First-principles data

ordered ScIn0.5Ga0.5 (space group Pmma)
functional: DFT-r2SCAN
ħω_p: 2.07 eV
rms band velocity at the Fermi level: 2.84 ×10⁵ m/s
electrical resistivity times electron MFP: 36.8 ×10⁻¹⁶ Ω m²
plasma frequency along the direction where it is lowest: 1.71 eV
ħω_p (max): 2.30 eV
resistivity–mean free path product along the best axis: 31.4 ×10⁻¹⁶ Ω m²

Ti3TaN4 (space group Pm-3m)
functional: DFT-r2SCAN
ħω_p: 8.55 eV
rms band velocity at the Fermi level: 8.06 ×10⁵ m/s
electrical resistivity times electron MFP: 5.54 ×10⁻¹⁶ Ω m²